Computed values

Zr$_2$NbSb (Ama2, no. 40) by PBEsol → density of states within about 0.2 eV of the Fermi energy 1.367 states/eV per atom, shear modulus (VRH average) 25.65 GPa, isotropic Young's modulus in the Voigt–Reuss–Hill (VRH) scheme 72.29 GPa, Poisson's ratio (Hill) 0.409, longitudinal wave velocity of the polycrystalline aggregate 4.509 km/s, isotropic aggregate V$_S$ 1.769 km/s
ZrSSe on PtTeSe by r2SCAN+rVV10 with HSE06 band edges → conduction-band offset (ZrSSe minus PtTeSe) -0.375 eV
Cu(001) on TiSi2(111) (C49 structure) by r2SCAN+rVV10 (remark: this method failed its lab check) → interfacial cleavage energy 2.94 J m-2, min(W$_{sep}$, 2γ_metal) 2.94 J m-2, θ$_c$ 63 °
Cs$_5$Pd$_7$Sc$_5$Te$_{19}$ (P3m1, no. 156) by r2SCAN+rVV10 → ΔH$_f$ -0.93 eV atom⁻¹
Immm Na2PtO2(010) on P4/nmm ThOTe(001) by r2SCAN+rVV10 → work of separation (WoS) 0.53 J m-2, shortest interfacial contact distance 3.06 Å, interfacial dipole energy -1.04 eV
NbBeB (P6$_3$/mmc, no. 194) by r2SCAN → ΔH$_f$ -0.70 eV atom⁻¹
Y2SiMoO8 (I-4), on the lattice of Y2GeMoO8 by PBEsol → min. optical phonon freq. at Γ (imag. as negative) 90.65 cm⁻¹
RbInS$_2$(111) slab (C2/c, no. 15), In-terminated, with 2 Rb beneath, from the bulk band edges by HSE06 → surface EA 2.05 eV